Calculated properties

At the DFT (r2SCAN) level, MnAu2 in I4/mmm (remark: the magnetic order is undecided) shows a net magnetic moment of 4.20 μB per formula unit.

At the DFT (r2SCAN) level, TiW3O8 in P1 shows a net magnetic moment of 0.00 μB per formula unit.